First-principles data

formula, space group, theory, result
CaRu(BO3)2, "R-3, no. 148", r2SCAN, unit-cell volume (hexagonal axes) 317.7 Å³; number of formula units Z 3
GeSi2O6, C222, PBE, unit-cell volume (Z = 2) 268.1 Å³
Ti3W, Pm-3n, HSE06, unit-cell volume (8 atoms) 132.2 Å³; volume per atom 16.52 Å³
lanthanum rhenium oxide La2Re2O7, "Cmc21, no. 36", HSE06, unit-cell volume 590.9 Å³; number of formula units Z 4